First-principles data

Crystal & Symmetry & System & Method & Remark & Result \\
\hline
Ca2ScTaN4 & P2/m & - & r2SCAN meta-GGA & - & E$_{hull}$ 24 meV/atom; E$_{coh}$ 6.04 eV per atom; ρ 6.04 g/cm3; ΔH$_{f}$ (incl. SOC) -1.629 eV per atom \\
Al2CO & I-42d & - & HSE06 hybrid DFT & - & mean atomic volume 11.1 Å3/atom \\
LuSi on Si(001), with segregated Ir & - & - & r²SCAN with HSE06 band edges & this method failed its lab check & Schottky barrier height for electrons 0.37 eV; Schottky barrier height for holes 0.75 eV \\
ZrCuSiAs-type LaZnAsO & - & antisite La on the Zn sublattice & HSE06 hybrid DFT & - & charge-state transition level (1+/0) referenced to the VBM 1.31 eV; charge-state transition level (1+/0) under the CBM 0.00 eV \\